When Tb2Ti2O5S2 in I4/mmm, No. 139 is calculated with r2SCAN, the isochoric heat capacity (50 K) is 35 J/(mol K), the isochoric heat capacity (100 K) is 100 J/(mol K), the isochoric heat capacity (200 K) is 185 J/(mol K), the isochoric heat capacity (298 K) is 222 J/(mol K), the isochoric heat capacity (600 K) is 258 J/(mol K) and the isochoric heat capacity (1000 K) is 268 J/(mol K).
When MgCdTeSe in Cc, No. 9 is calculated with r2SCAN+rVV10, the isochoric heat capacity (50 K) is 40.8 J/(mol K), the isochoric heat capacity (100 K) is 69.2 J/(mol K), the isochoric heat capacity (200 K) is 89.2 J/(mol K), the isochoric heat capacity (298 K) is 94.8 J/(mol K), the isochoric heat capacity (600 K) is 98.4 J/(mol K) and the isochoric heat capacity (1000 K) is 99.2 J/(mol K).
We ran r2SCAN+U on CrVO3 in R3c, No. 161 and found that its isochoric heat capacity (50 K) is 4.5 J/(mol K), its isochoric heat capacity (100 K) is 24.5 J/(mol K), its isochoric heat capacity (200 K) is 67.0 J/(mol K), its isochoric heat capacity (298 K) is 91.0 J/(mol K), its isochoric heat capacity (600 K) is 114.5 J/(mol K) and its isochoric heat capacity (1000 K) is 121.0 J/(mol K).
When Ba3MnSb2O9 in C2/c, No. 15 is calculated with r2SCAN+U, the isochoric heat capacity (50 K) is 78 J/(mol K), the isochoric heat capacity (100 K) is 162 J/(mol K), the isochoric heat capacity (200 K) is 258 J/(mol K), the isochoric heat capacity (298 K) is 306 J/(mol K), the isochoric heat capacity (600 K) is 352 J/(mol K) and the isochoric heat capacity (1000 K) is 366 J/(mol K).
We ran r2SCAN on α-potassium octahydrotriborate (KB3H8) and found that its isochoric heat capacity (50 K) is 34 J/(mol K), its isochoric heat capacity (100 K) is 62 J/(mol K), its isochoric heat capacity (200 K) is 91 J/(mol K), its isochoric heat capacity (298 K) is 119 J/(mol K), its isochoric heat capacity (600 K) is 187 J/(mol K) and its isochoric heat capacity (1000 K) is 236 J/(mol K).
When Cs2VO(P2O7) in Pnma, No. 62 is calculated with r2SCAN+U, the isochoric heat capacity (50 K) is 77 J/(mol K), the isochoric heat capacity (100 K) is 124 J/(mol K), the isochoric heat capacity (200 K) is 186 J/(mol K), the isochoric heat capacity (298 K) is 225 J/(mol K), the isochoric heat capacity (600 K) is 285 J/(mol K) and the isochoric heat capacity (1000 K) is 308 J/(mol K).
When Ba3Cu3Sc4O12 in I4/mcm, No. 140 is calculated with r2SCAN, the isochoric heat capacity (50 K) is 86 J/(mol K), the isochoric heat capacity (100 K) is 205 J/(mol K), the isochoric heat capacity (200 K) is 370 J/(mol K), the isochoric heat capacity (298 K) is 447 J/(mol K), the isochoric heat capacity (600 K) is 519 J/(mol K) and the isochoric heat capacity (1000 K) is 537 J/(mol K).
When Ti2Ni2AlSb in I-42d, No. 122 is calculated with r2SCAN, the isochoric heat capacity (50 K) is 19.8 J/(mol K), the isochoric heat capacity (100 K) is 69.6 J/(mol K), the isochoric heat capacity (200 K) is 119.4 J/(mol K), the isochoric heat capacity (298 K) is 135.0 J/(mol K), the isochoric heat capacity (600 K) is 145.8 J/(mol K) and the isochoric heat capacity (1000 K) is 148.2 J/(mol K).